Q: What does r²SCAN, harmonic, at constant volume give for YGeSi (Cmcm) (element: Ge)?
A: The harmonic heat capacity at 298 K by r2SCAN is 69.3 J/(mol K).

Task: estimate the r²SCAN result for NiGa with Sn on 1 of 10 Ga sites.
Answer: volume change on forming from the elements -19.6 %, heat of formation -0.312 eV/atom and energy above competing phases 0.076 eV/atom

Q: What does r²SCAN+rVV10 give for glassy ZrO2-La2O3-TiO2 (molar ratio 62.4:15.6:22) (remark: a learned potential made the glass)?
A: The vibrational entropy at 300 K is 2.45 k_B per atom and the zero-point energy is 64.9 meV/atom.

Task: estimate the r²SCAN result for Sr3Cu3Zn (Cmcm).
Answer: energy above hull 50 meV/atom, cohesive energy 2.72 eV/atom, states at Fermi level 0.43 per eV per atom, unenhanced Sommerfeld coefficient 7.07 mJ/(mol K²) and density 4.94 g/cm³

Task: estimate the PBEsol+DMFT result for a sheet of TiNbSe (P4/nmm) (1 layer).
Answer: electronic heat capacity coefficient γ 4.257 mJ/(mol K²)

Task: estimate the PBEsol+DMFT result for Sr2RuS4 (I4/mmm) (at 4 GPa).
Answer: electronic heat capacity coefficient γ 12.831 mJ/(mol K²)

Q: What does r²SCAN+rVV10 give for glassy Se82Sb11S7 (remark: a learned potential made the glass)?
A: The vibrational entropy at 300 K is 5.30 k_B per atom and the zero-point energy is 24.6 meV/atom.

Q: What does r²SCAN give for SnLa12Ge5 (Immm, no. 71)?
A: The energy above hull is 75 meV/atom, the cohesive energy is 4.57 eV/atom, the states at Fermi level is 0.69 per eV per atom, the unenhanced Sommerfeld coefficient is 29.2 mJ/(mol K²), the density is 6.35 g/cm³ and the formation energy with spin-orbit coupling is -0.695 eV/atom.

Q: What does r²SCAN give for Pr8B7Cl7 (P-1, no. 2)?
A: The energy above hull is 0.0 meV/atom, the states at Fermi level is 0.24 per eV per atom, the unenhanced Sommerfeld coefficient is 12.3 mJ/(mol K²) and the density is 5.26 g/cm³.

Q: What does PBEsol+DMFT give for Ni10PbSiAs2 (I4/mmm)?
A: The electronic heat capacity coefficient γ is 32.00 mJ/(mol K²).

Q: What does PBEsol+DMFT give for Ni5HfAs (P4/mmm, no. 123) (same cell size and shape as TiNi5As)?
A: The electronic heat capacity coefficient γ is 9.996 mJ/(mol K²).

Q: What does PBEsol+DMFT give for NiRu3 (P63/mmc, no. 194) (under 8 GPa pressure)?
A: The electronic heat capacity coefficient γ is 13.356 mJ/(mol K²).

Q: What does r²SCAN+rVV10, harmonic give for GaCd2AgSe4 (Cm, no. 8) (element: Ag)?
A: The ratio of the lowest phonon gap's upper edge to its lower (1 if there is no gap) by r2SCAN is 1.09, the zero-point energy by r2SCAN is 23.9 meV per atom, the vibrational entropy at 298 K by r2SCAN is 345.6 J/(mol K), the mean frequency of Ag's vibrations by r2SCAN is 75 cm⁻¹ and the mean force constant of Ag by r2SCAN is 54 N/m.

Task: estimate the r²SCAN+rVV10 result for CaSrBa2Te4 (P2/m, no. 10).
Answer: vibrational entropy (50 K) 67.2 J/(mol K), vibrational entropy (100 K) 167.2 J/(mol K), vibrational entropy (200 K) 293.6 J/(mol K), vibrational entropy (298 K) 370.4 J/(mol K), vibrational entropy (600 K) 508.8 J/(mol K) and vibrational entropy (1000 K) 610.4 J/(mol K)

Task: estimate the r²SCAN+U result for CrCuSbO6 (P42nm, no. 102).
Answer: vibrational entropy (50 K) 4.5 J/(mol K), vibrational entropy (100 K) 26.1 J/(mol K), vibrational entropy (200 K) 86.4 J/(mol K), vibrational entropy (298 K) 144.9 J/(mol K), vibrational entropy (600 K) 276.3 J/(mol K) and vibrational entropy (1000 K) 384.3 J/(mol K)

Task: estimate the r²SCAN result for PtSc3Ge3 (C2/m, no. 12).
Answer: energy above hull 20 meV/atom, cohesive energy 5.18 eV/atom, states at Fermi level 0.42 per eV per atom, unenhanced Sommerfeld coefficient 6.86 mJ/(mol K²), density 7.04 g/cm³ and formation energy with spin-orbit coupling -0.979 eV/atom

Task: estimate the r²SCAN result for Rh2Cm5O12 (C2/m, no. 12).
Answer: energy above hull 0.0 meV/atom, cohesive energy 6.04 eV/atom, states at Fermi level 0.35 per eV per atom, unenhanced Sommerfeld coefficient 1.01 ×10⁻⁴ k_B/K per atom, density 10.22 g/cm³ and net moment 32 μB per formula unit

Task: estimate the PET-MAD, harmonic, on a structure that the potential relaxed and DFT didn't result for Ga3TiO6 (C2/m).
Answer: ratio of the lowest phonon gap's upper edge to its lower (1 if there is no gap) by a learned potential 1, zero-point energy by a learned potential 69.5 meV per atom and vibrational entropy at 298 K by a learned potential 182 J/(mol K)

Q: What does r²SCAN give for Ir2CuO6 (P321, no. 150)?
A: The energy above hull is 66 meV/atom, the cohesive energy is 4.68 eV/atom, the states at Fermi level is 0.59 per eV per atom, the unenhanced Sommerfeld coefficient is 12.42 mJ/(mol K²), the density is 9.95 g/cm³ and the formation energy with spin-orbit coupling is -0.799 eV/atom.

Task: estimate the r²SCAN result for YRh2PdGa4 (R-3m).
Answer: energy above hull 98 meV/atom, cohesive energy 4.51 eV/atom, states at Fermi level 0.43 per eV per atom, unenhanced Sommerfeld coefficient 8.00 mJ/(mol K²) and density 8.53 g/cm³

Task: estimate the r²SCAN result for GaRu2MgSc4 (R-3m, no. 166).
Answer: energy above hull 86 meV/atom, cohesive energy 4.64 eV/atom, states at Fermi level 0.46 per eV per atom, unenhanced Sommerfeld coefficient 8.72 mJ/(mol K²) and density 5.50 g/cm³

Task: estimate the PBEsol+DMFT result for Ti2Co2Ni2GaAl (P-4m2).
Answer: electronic heat capacity coefficient γ 26.264 mJ/(mol K²)

Task: estimate the r²SCAN result for Ba8IrAgAu2 (P2/m).
Answer: energy above hull 8 meV/atom, cohesive energy 3.16 eV/atom, states at Fermi level 0.61 per eV per atom, unenhanced Sommerfeld coefficient 17.3 mJ/(mol K²), density 5.21 g/cm³ and formation energy with spin-orbit coupling -0.383 eV/atom

Task: estimate the r²SCAN result for RhAgF5 (C2/c, no. 15).
Answer: energy above hull 7 meV/atom, cohesive energy 3.42 eV/atom, states at Fermi level 0.31 per eV per atom, unenhanced Sommerfeld coefficient 5.11 mJ/(mol K²) and density 5.20 g/cm³

Task: estimate the GGA-PBEsol result for alpha-cristobalite SiO2.
Answer: lowest optical phonon at the zone centre (negative if imaginary) 45.45 cm⁻¹, mean linear thermal expansion coefficient at 300 K 29.46 10⁻⁶/K, thermal expansion coefficient across the c axis at 300 K 21.38 10⁻⁶/K, thermal expansion coefficient along the c axis at 300 K 45.61 10⁻⁶/K, mean Grüneisen parameter at 300 K 0.655 and heat capacity at constant pressure at 300 K 46.17 J/(mol K)
As measured, it has a linear thermal expansion coefficient of 12.5 10⁻⁶/K (α-cristobalite, 293 to 373 K), a linear thermal expansion coefficient of 52.7 10⁻⁶/K (low cristobalite, along c, 301 to 491 K) and a heat capacity of 10.56 cal/(mol K) (cristobalite (low-temperature form), 298 K). As measured, SiO2 (quartz, P3121) has a Grüneisen parameter of 0.653 (from expansion, bulk sound velocity and Cp at atmospheric pressure).

Task: estimate the r²SCAN result for SnInPt2Ba (P21/m, no. 11).
Answer: energy above hull 0.0 meV/atom, cohesive energy 4.66 eV/atom, states at Fermi level 0.57 per eV per atom, unenhanced Sommerfeld coefficient 6.70 mJ/(mol K²), density 10.36 g/cm³ and formation energy with spin-orbit coupling -0.814 eV/atom

Q: What does r²SCAN+rVV10 give for glassy Ta2O5-Bi2O3-HfO2-TiO2 (molar ratio 35.1:14.2:26.9:23.9) (remark: a learned potential made the glass)?
A: The vibrational entropy at 300 K is 2.57 k_B per atom and the zero-point energy is 67.9 meV/atom.

Task: estimate the PBEsol+DMFT result for Co3Ir3W2 (P-6m2, no. 187).
Answer: electronic heat capacity coefficient γ 25.224 mJ/(mol K²)

Task: estimate the r²SCAN result for ordered Mg0.75Hg0.25Se (P-43m, no. 215).
Answer: lowest optical phonon at the zone centre (negative if imaginary) 40.86 cm⁻¹, mean linear thermal expansion coefficient at 300 K 5.238 10⁻⁶/K, mean Grüneisen parameter at 300 K 0.551, heat capacity at constant pressure at 300 K 46.66 J/(mol K) and entropy at 298.15 K 73.00 J/(mol K)

Task: estimate the r²SCAN result for LaCa2S3 (P-3m1, no. 164).
Answer: energy above hull 40 meV/atom, cohesive energy 5.24 eV/atom, states at Fermi level 0.26 per eV per atom, unenhanced Sommerfeld coefficient 3.66 mJ/(mol K²) and density 3.65 g/cm³

Q: What does GGA-PBEsol give for Ga4PAs3 (P-4m2)?
A: The lowest optical phonon at the zone centre (negative if imaginary) is 67.83 cm⁻¹, the mean linear thermal expansion coefficient at 300 K is 5.959 10⁻⁶/K, the mean Grüneisen parameter at 300 K is 0.755, the heat capacity at constant pressure at 300 K is 184.16 J/(mol K) and the entropy at 298.15 K is 250.48 J/(mol K).

Task: estimate the r²SCAN+rVV10 result for Y4BTe3 (Cmmm).
Answer: energy above hull 43 meV/atom, cohesive energy 5.21 eV/atom, states at Fermi level 0.29 per eV per atom, unenhanced Sommerfeld coefficient 5.52 mJ/(mol K²), density 5.79 g/cm³ and formation energy with spin-orbit coupling -1.305 eV/atom